Ti2Pd2Co2ZnAl in P-4m2 by SevenNet-0 (machine-learned potential) -> lowest optical phonon at the zone centre (negative if imaginary) 66.29 cm⁻¹
AuCOBr in Pmmn, #59 by LDA (remark: doubtful: it relaxed to a cell whose proportions differ from the given one's by over 8%) -> lowest optical phonon at the zone centre (negative if imaginary) 30.12 cm⁻¹
CaGeN in P4/nmm, +3% uniaxial strain along [001] by MACE-MPA-0 (machine-learned potential) -> lowest optical phonon at the zone centre (negative if imaginary) 110.1 cm⁻¹
InSn7 in I-42m, #121 by PBEsol -> lowest optical phonon at the zone centre (negative if imaginary) 21.10 cm⁻¹
La3O4Cl in P4/mmm by PBEsol -> lowest optical phonon at the zone centre (negative if imaginary) -36.61 cm⁻¹, mean electronic relative permittivity 4.339, long-wavelength refractive index (mean over directions) 2.083, birefringence (extraordinary less ordinary index) -0.178
ZnAl2Se4 in P-42m, #111 by PBEsol -> lowest optical phonon at the zone centre (negative if imaginary) 77.21 cm⁻¹, mean lattice thermal conductivity at 300 K 9.503 W/(m K), lattice thermal conductivity across the c axis at 300 K 10.44 W/(m K), lattice thermal conductivity along the c axis at 300 K 7.625 W/(m K), mean lattice thermal conductivity at 300 K with a single isotope of each element 9.965 W/(m K)
Ca2Ag2Al in Immm by HSE12s -> lowest optical phonon at the zone centre (negative if imaginary) 83.66 cm⁻¹
TaP in I41md, #109, (001) in-plane biaxial strain of -1.6% by MACE-MPA-0 (machine-learned potential) -> lowest optical phonon at the zone centre (negative if imaginary) 110.4 cm⁻¹
Ga6NPAs4 in Pm, #6 by MACE-MPA-0 (machine-learned potential) -> lowest optical phonon at the zone centre (negative if imaginary) 53.34 cm⁻¹
YCuAl5 in P4/mmm, #123 by HSEsol -> lowest optical phonon at the zone centre (negative if imaginary) 141.4 cm⁻¹
Ca2Co3Au in R-3m, #166, (10-10) in-plane biaxial strain of -2% by r²SCAN -> lowest optical phonon at the zone centre (negative if imaginary) 116.3 cm⁻¹
Ag2HgSiO4 in Pmn21, #31 by PBEsol -> lowest optical phonon at the zone centre (negative if imaginary) -35.09 cm⁻¹
Pb3Zn2Se2Te3 in R3m, #160, with the lattice vectors of Hg3Zn2Se2Te3 by r²SCAN -> lowest optical phonon at the zone centre (negative if imaginary) -46.24 cm⁻¹
Cu2SiO3 in Cmc21, #36, (100) in-plane biaxial strain of +1.6% by PET-MAD-S 1.6+D3(BJ) (machine-learned potential) -> lowest optical phonon at the zone centre (negative if imaginary) 57.30 cm⁻¹
Gd3Te2Se in P-3m1, #164 by PBEsol (remark: not the ground state) -> lowest optical phonon at the zone centre (negative if imaginary) 75.55 cm⁻¹
In3AsS2Se4 in Cm, #8, with the lattice vectors of Sb3AsS2Se4 by MACE-MPA-0+D3(BJ) (machine-learned potential) -> lowest optical phonon at the zone centre (negative if imaginary) -31.03 cm⁻¹
NbFe4Au in F-43m, #216 by HSE06 -> lowest optical phonon at the zone centre (negative if imaginary) 112.1 cm⁻¹
InGa4N2As3 in R3m, #160 by PET-OMAD-S (machine-learned potential) -> lowest optical phonon at the zone centre (negative if imaginary) 25.26 cm⁻¹
NaRuPb2O6 in R3, #146 by MACE-MPA-0 (machine-learned potential) -> lowest optical phonon at the zone centre (negative if imaginary) 66.47 cm⁻¹
ZrTiS6 in Pm, #6, +3.6% [010]/[001] shear strain by r²SCAN+D3(BJ) -> lowest optical phonon at the zone centre (negative if imaginary) 67.82 cm⁻¹
YSc3Al4Pb4 in Cm, #8 by r²SCAN -> lowest optical phonon at the zone centre (negative if imaginary) 57.16 cm⁻¹
KAuC2 in P42/mmc, #131, (001) in-plane biaxial strain of +2.4%, no out-of-plane cell relaxation by r²SCAN -> lowest optical phonon at the zone centre (negative if imaginary) 24.26 cm⁻¹, mean electronic relative permittivity 3.703, long-wavelength refractive index (mean over directions) 1.924, birefringence (extraordinary less ordinary index) -0.303
PtS in P42/m, -1.5% biaxial strain in the (001) plane by SevenNet-l3i5 (machine-learned potential) -> lowest optical phonon at the zone centre (negative if imaginary) 65.08 cm⁻¹
Ti3In in I4/mmm, #139, under uniaxial strain of +2% in the [001] direction, other dimensions fixed by MACE-MPA-0 (machine-learned potential) -> lowest optical phonon at the zone centre (negative if imaginary) 116.0 cm⁻¹
Hg2Zn3S2Te3 in R3m, +1% biaxial strain in the (10-10) plane by r²SCAN -> lowest optical phonon at the zone centre (negative if imaginary) 19.15 cm⁻¹
WNi6Zn in P4/mmm, -1% biaxial strain in the (001) plane by PET-OMat-S (machine-learned potential) -> lowest optical phonon at the zone centre (negative if imaginary) 126.8 cm⁻¹
MgCuPd2 in P4/mmm, #123, with the lattice vectors of MgPtPd2 by HSE06 -> lowest optical phonon at the zone centre (negative if imaginary) 110.8 cm⁻¹
Pb2HfZrO6 in P1, #1, at 3 gigapascals by r²SCAN -> lowest optical phonon at the zone centre (negative if imaginary) 18.41 cm⁻¹
GeO2 in Pnma, #62 by r²SCAN -> lowest optical phonon at the zone centre (negative if imaginary) 58.70 cm⁻¹
L12 Ni3Ge, (111) in-plane biaxial strain of -1.5% by r²SCAN -> lowest optical phonon at the zone centre (negative if imaginary) 168.0 cm⁻¹
Lu4C3 in I-43d, #220, with the lattice vectors of Sc4C3 by SevenNet-l3i5 (machine-learned potential) -> lowest optical phonon at the zone centre (negative if imaginary) 83.52 cm⁻¹
LaScS2 in P4/mmm, #123 by PBEsol -> lowest optical phonon at the zone centre (negative if imaginary) 99.80 cm⁻¹